Calculated properties

Task: estimate the DFT (r2SCAN) result for NASICON-type KSn<sub>2</sub>(PO<sub>4</sub>)<sub>3</sub>.
Answer: 50 K vibrational entropy 25 J/(mol K), 100 K vibrational entropy 86 J/(mol K), 200 K vibrational entropy 211 J/(mol K), 298 K vibrational entropy 317 J/(mol K), 600 K vibrational entropy 558 J/(mol K) and 1000 K vibrational entropy 765 J/(mol K)

Task: estimate the DFT (r2SCAN) result for trigonal InSiO<sub>3</sub> (space group P-31m).
Answer: 50 K vibrational entropy 4.5 J/(mol K), 100 K vibrational entropy 17.5 J/(mol K), 200 K vibrational entropy 47.0 J/(mol K), 298 K vibrational entropy 75.5 J/(mol K), 600 K vibrational entropy 144.0 J/(mol K) and 1000 K vibrational entropy 203.0 J/(mol K)

Q: What does DFT (r2SCAN) give for monoclinic LiDyP<sub>4</sub>O<sub>12</sub> (lithium dysprosium tetraphosphate) (space group C2/c)?
A: The 50 K vibrational entropy is 18 J/(mol K), the 100 K vibrational entropy is 68 J/(mol K), the 200 K vibrational entropy is 178 J/(mol K), the 298 K vibrational entropy is 275 J/(mol K), the 600 K vibrational entropy is 509 J/(mol K) and the 1000 K vibrational entropy is 715 J/(mol K).

Q: What does r²SCAN+rVV10 give for RbSmS2 (space group R-3m)?
A: The 50 K vibrational entropy is 18.8 J/(mol K), the 100 K vibrational entropy is 53.6 J/(mol K), the 200 K vibrational entropy is 108.0 J/(mol K), the 298 K vibrational entropy is 144.8 J/(mol K), the 600 K vibrational entropy is 212.4 J/(mol K) and the 1000 K vibrational entropy is 262.8 J/(mol K).

Task: estimate the r²SCAN+U result for monoclinic Zn<sub>3</sub>MnF<sub>8</sub> (space group Cm).
Answer: 50 K vibrational entropy 31 J/(mol K), 100 K vibrational entropy 101 J/(mol K), 200 K vibrational entropy 230 J/(mol K), 298 K vibrational entropy 329 J/(mol K), 600 K vibrational entropy 522 J/(mol K) and 1000 K vibrational entropy 672 J/(mol K)

Q: What does r²SCAN+rVV10 give for trigonal BaMg<sub>5</sub>Sb<sub>4</sub> (space group P-3m1)?
A: The 50 K vibrational entropy is 54 J/(mol K), the 100 K vibrational entropy is 146 J/(mol K), the 200 K vibrational entropy is 285 J/(mol K), the 298 K vibrational entropy is 377 J/(mol K), the 600 K vibrational entropy is 547 J/(mol K) and the 1000 K vibrational entropy is 673 J/(mol K).

Q: What does r²SCAN+rVV10 give for orthorhombic BiMnSe<sub>2</sub>Br (space group Pnma)?
A: The 50 K vibrational entropy is 38.0 J/(mol K), the 100 K vibrational entropy is 92.5 J/(mol K), the 200 K vibrational entropy is 168.0 J/(mol K), the 298 K vibrational entropy is 215.5 J/(mol K), the 600 K vibrational entropy is 301.0 J/(mol K) and the 1000 K vibrational entropy is 364.5 J/(mol K).

Task: estimate the DFT (r2SCAN) result for orthorhombic PdSnS (space group Pca2<sub>1</sub>).
Answer: 50 K vibrational entropy 8.4 J/(mol K), 100 K vibrational entropy 30.0 J/(mol K), 200 K vibrational entropy 68.1 J/(mol K), 298 K vibrational entropy 94.8 J/(mol K), 600 K vibrational entropy 144.9 J/(mol K) and 1000 K vibrational entropy 182.7 J/(mol K)

Q: What does DFT (r2SCAN) give for hexagonal La<sub>3</sub>FeGaS<sub>7</sub> (space group P6<sub>3</sub>)?
A: The 50 K vibrational entropy is 43 J/(mol K), the 100 K vibrational entropy is 131 J/(mol K), the 200 K vibrational entropy is 283 J/(mol K), the 298 K vibrational entropy is 389 J/(mol K), the 600 K vibrational entropy is 589 J/(mol K) and the 1000 K vibrational entropy is 740 J/(mol K).

Q: What does r²SCAN+U give for tetragonal CaMg<sub>6</sub>VO<sub>8</sub> (space group P4/mmm)?
A: The 50 K vibrational entropy is 3 J/(mol K), the 100 K vibrational entropy is 32 J/(mol K), the 200 K vibrational entropy is 141 J/(mol K), the 298 K vibrational entropy is 250 J/(mol K), the 600 K vibrational entropy is 491 J/(mol K) and the 1000 K vibrational entropy is 685 J/(mol K).

Q: What does DFT (r2SCAN) give for monoclinic Ba<sub>2</sub>Sc<sub>2</sub>(B<sub>2</sub>O<sub>5</sub>)(BO<sub>3</sub>)<sub>2</sub> (space group C2/c)?
A: The 50 K vibrational entropy is 30 J/(mol K), the 100 K vibrational entropy is 97 J/(mol K), the 200 K vibrational entropy is 228 J/(mol K), the 298 K vibrational entropy is 338 J/(mol K), the 600 K vibrational entropy is 589 J/(mol K) and the 1000 K vibrational entropy is 806 J/(mol K).

Task: estimate the r²SCAN+U result for orthorhombic Mn<sub>2</sub>Al<sub>4</sub>Si<sub>5</sub>O<sub>18</sub> (space group Cccm).
Answer: 50 K vibrational entropy 23 J/(mol K), 100 K vibrational entropy 99 J/(mol K), 200 K vibrational entropy 276 J/(mol K), 298 K vibrational entropy 438 J/(mol K), 600 K vibrational entropy 821 J/(mol K) and 1000 K vibrational entropy 1157 J/(mol K)